First-principles data

[r2SCAN with HSE06 band edges] BaMg5As4 (#164), point defect O_As, Wyckoff position 2d (1/3, 2/3, 0.39), most favorable growth conditions for the defect: E_form (EF at midgap) = 1.34 eV
[r2SCAN+rVV10 with HSE06 band edges] Mg3HgSe4 (#215), point defect Se_Hg, growth conditions most conducive to defect formation (remark: further charges may be stable): E_form (EF at midgap) = 1.67 eV
[r2SCAN+rVV10 with HSE06 band edges] InGaAs2 (I-42d), O on As's site, in the growth that favours it most (remark: further charges may be stable): E_form (EF at midgap) = 1.97 eV
[r2SCAN with HSE06 band edges] HfZrO4 (#115), point defect H_i, growth conditions most conducive to defect formation: E_form (EF at midgap) = 1.28 eV
[r2SCAN with HSE06 band edges] Ruddlesden-Popper Ca3Ti2O7, point defect Ca_Ti, growth conditions most conducive to defect formation: E_form (EF at midgap) = 2.03 eV
[r2SCAN+rVV10 with HSE06 band edges] SnSiSe3 (#14), point defect In_Sn, growth conditions most conducive to defect formation: E_form (EF at midgap) = 0.66 eV
[r2SCAN with HSE06 band edges] BaSrCu2Se2F2 (#99), point defect N_Se, Wyck. 1a, frac. coords. 0 0 0.5, most defect-favoring growth limit: E_form (EF at midgap) = 3.76 eV
[r2SCAN+rVV10 with HSE06 band edges] HgCd3Se4 (#31), point defect Li_Hg, growth conditions most conducive to defect formation: E_form (EF at midgap) = 0.33 eV
[r2SCAN+rVV10 with HSE06 band edges] Cu2InGaTe2Se2 (#5), point defect Va_Se, growth conditions most conducive to defect formation: E_form (EF at midgap) = 1.48 eV
[r2SCAN with HSE06 band edges] Rb3AuGe4 (#59), point defect N_Ge, defect at 4f (0.55, 0.25, 0.56), synthesis conditions under which it forms most readily: E_form (EF at midgap) = 2.24 eV
[r2SCAN with HSE06 band edges] BaAg2S2 (#164), point defect H_i, growth conditions most conducive to defect formation: E_form (EF at midgap) = 1.19 eV
[r2SCAN+rVV10 with HSE06 band edges] Ca2Bi2Se5 (#164), point defect Ca_Bi, growth conditions most conducive to defect formation: E_form (EF at midgap) = 0.09 eV
[r2SCAN with HSE06 band edges] Bi3ScO6 (#148), point defect Bi_i, growth conditions most conducive to defect formation (remark: further charges may be stable): E_form (EF at midgap) = 2.90 eV
[r2SCAN with HSE06 band edges] Al8SbAs7 (F-43m), Sb on As's site, site 4b at 0.5 0.5 0.5, in the growth that favours it most: E_form (EF at midgap) = 0.16 eV
[r2SCAN with HSE06 band edges] Zn2SnSiAs4 (#82), point defect Va_Zn, Wyck. 2a, frac. coords. 0 0 0, most defect-favoring growth limit (remark: further charges may be stable): E_form (EF at midgap) = 1.18 eV
[r2SCAN with HSE06 band edges] Ba2MgGa2P4 (#12), point defect Va_P, 4i site at (0.48, 0, 0.23), under the growth conditions most favorable for the defect (remark: further charges may be stable): E_form (EF at midgap) = 0.31 eV